## Sr2InSn (P4/mmm, no. 123)
DFT (r2SCAN) results
hull distance: 115 meV per atom
cohesive energy: 2.91 eV per atom
electronic DOS g(E_F): 0.44 per eV per atom
bare Sommerfeld coefficient: 4.16 mJ/(mol K²)
mass density: 5.11 g/cm3
ΔH_f (incl. SOC): -0.605 eV per atom

## VPd3 (Pm-3m, no. 221)
DFT (r2SCAN) results
phonon entropy at 50 K: 12.4 J/(mol K)
phonon entropy at 100 K: 46.8 J/(mol K)
phonon entropy at 200 K: 102.8 J/(mol K)
phonon entropy at 298 K: 140.0 J/(mol K)
phonon entropy at 600 K: 208.0 J/(mol K)
phonon entropy at 1000 K: 258.4 J/(mol K)

## CoRuIr6 (P4/mmm, no. 123)
DFT (r2SCAN) results
hull distance: 9 meV per atom
cohesive energy: 6.74 eV per atom
electronic DOS g(E_F): 0.75 per eV per atom
bare Sommerfeld coefficient: 14.16 mJ/(mol K²)
mass density: 19.77 g/cm3
ΔH_f (incl. SOC): -0.030 eV per atom

## Sc4AsTe4 (C2/m, no. 12)
r2SCAN+rVV10 results
hull distance: 11 meV per atom
cohesive energy: 4.81 eV per atom
electronic DOS g(E_F): 0.30 per eV per atom
bare Sommerfeld coefficient: 6.39 mJ/(mol K²)
mass density: 5.41 g/cm3
ΔH_f (incl. SOC): -1.480 eV per atom

## RuPt2AgAu4 (R-3m)
PBEsol+DMFT results
electronic specific-heat coefficient γ: 50.936 mJ/(mol K²)

## Cu2Ge (I4/mmm, no. 139)
DFT (r2SCAN) results
hull distance: 116 meV per atom
cohesive energy: 3.77 eV per atom
electronic DOS g(E_F): 0.29 per eV per atom
bare Sommerfeld coefficient: 2.04 mJ/(mol K²)
mass density: 8.39 g/cm3

## anti-NiAs-type niobium mononitride (NbN)
DFT (r2SCAN) results
298.15 K entropy: 30.80 J/(mol K)
measured: NbN (phase not stated): standard entropy 34.5 J/(mol K) (298 K)

## Y2Co2Ga3 (C2/m)
DFT (r2SCAN) results
hull distance: 97 meV per atom
cohesive energy: 4.20 eV per atom
electronic DOS g(E_F): 0.60 per eV per atom
bare Sommerfeld coefficient: 9.94 mJ/(mol K²)
mass density: 6.84 g/cm3

## Ba3Ag3Al8 (Immm, no. 71)
DFT (r2SCAN) results
hull distance: 79 meV per atom
cohesive energy: 3.32 eV per atom
electronic DOS g(E_F): 0.29 per eV per atom
bare Sommerfeld coefficient: 9.5 mJ/(mol K²)
mass density: 4.58 g/cm3

## Hf3TiBi2As2 (P3m1, no. 156)
PBEsol+DMFT results
electronic specific-heat coefficient γ: 5.976 mJ/(mol K²)

## B5N4Sb (I-4, no. 82)
DFT (r2SCAN) results
298.15 K entropy: 81.79 J/(mol K)

## La5Zn4 (C2/m, no. 12)
DFT (r2SCAN) results
hull distance: 67 meV per atom
cohesive energy: 3.07 eV per atom
electronic DOS g(E_F): 0.89 per eV per atom
bare Sommerfeld coefficient: 18.81 mJ/(mol K²)
mass density: 6.11 g/cm3